Computed values

We ran r2SCAN on the (1-11) Cu1 F6 Ru1 surface in P-1 (outermost layer a half layer of F, subsurface 2 F and CuRu) and found that its γ<sub>surf</sub> is 0.33 J/m².

We ran r2SCAN+rVV10 on the (100) surface of Fe2HfGe in Fm-3m (no spin) (remark: may be polar) and found that its γ<sub>surf</sub> is 3.22 J/m².

We ran r2SCAN on the (0001) surface of BaCa2P2 in P-3m1 and found that its γ<sub>surf</sub> is 0.59 J/m².

We ran r2SCAN on the (111) Nb1 O1 Zr3 surface in Pm-3m and found that its γ<sub>surf</sub> is 1.94 J/m².

We ran r2SCAN+U+rVV10 on the (012) N2 Ni1 O6 surface in P2<sub>1</sub>/c and found that its γ<sub>surf</sub> is 0.50 J/m².

We ran r2SCAN+rVV10 on the (130) O2 Rb2 Zn1 surface in Ibam and found that its γ<sub>surf</sub> is 0.47 J/m².

We ran PBEsol on the (101) Sb1 Zn1 Zr4 surface in P4/mcc (6.5 Å thin film) and found that its γ<sub>surf</sub> is 1.64 J/m².

When the (140) surface of NiMnO3 in Pnma is calculated with r2SCAN+U, the γ<sub>surf</sub> is 1.24 J/m².